DFT results

Q: What does PET-OMat-S (machine-learned potential) give for rutile-type ruthenium dioxide?
A: The unit cell volume is 63.68 Å³ and the number of atoms in the cell is 6.

Task: estimate the PET-MAD-S 1.6 (machine-learned potential) result for orthorhombic sodium lanthanum silicide (NaLaSi4) [Pmmm].
Answer: unit cell volume 126.5 Å³ and number of formula units Z 1